DFT results

zinc-blende gallium(III) phosphide, interstitial chlorine (Cl_i) diffusion, charge state -1 by RPA+ on HSE06's orbitals (remark: not checked against measurements) => 3D migration barrier 0.68 eV
Li14P2N6O3 [P-3] by r2SCAN => V/N 8.7 Å^3/atom